Computed values

Within HSE06, Mg3MnO2(BO3)2 (C2/m) is found to have a calculated band gap of 2.8 eV.

Within PET-OMat-S (machine-learned potential), MgCuZn2Se4 (I-42m) is found to have a K_0 of 54 GPa.

Pd₃Te₂ (Cmcm, No. 63) was studied in r2SCAN, where its shear modulus G equals 28 GPa and its Young's modulus E equals 77 GPa.

Sr₅Ga₆O₁₄ (P2₁/c, No. 14) was studied in r2SCAN, where its shear modulus G equals 37 GPa and its Young's modulus E equals 100 GPa.

Cs₂LiVO₄ (Cmc2₁, No. 36) was studied in r2SCAN shifted to the HSE06 gap, where its lowest photon energy with direct absorption coefficient α_dir ≥ 1 μm⁻¹ equals 5.70 eV, its calculated blueshift of the absorption onset from the bandgap equals 0.07 eV, its lowest photon energy with direct absorption coefficient α_dir ≥ 10 μm⁻¹ equals 5.76 eV, its direct-transition absorption coefficient α(589 nm) equals 0.00 per μm and its limiting efficiency of a 0.5-micrometre-thick solar cell based on the direct absorption spectrum equals 0.0 %.

Within r2SCAN, LaHfGe₃ (P6₃/mmc, No. 194) is found to have a mean Bader atomic volume of lanthanum of 22.3 Å3, a mean Bader atomic volume of hafnium of 15.4 Å3 and a mean Bader atomic volume of germanium of 23.9 Å3.

Within r2SCAN, ScHf₄N₅ (R-3m, No. 166) is found to have a V/N of 12 Å³/atom.

Within r2SCAN, Ba(PF₆)F (P-1, No. 2) is found to have an elastic constant C45 of 1.7 GPa, an elastic constant C46 of 1.9 GPa and an elastic constant C56 of 2.2 GPa.